We ran r²SCAN+U on triclinic Fe₅W(PO₄)₆ [P1] and found that its local magnetic moment on W is -0.44 μB.
When KLiSbCl6 [P-31c] is calculated with r²SCAN+rVV10, the local magnetic moment on Sb is 0.19 μB and the local magnetic moment on Cl is 0.11 μB.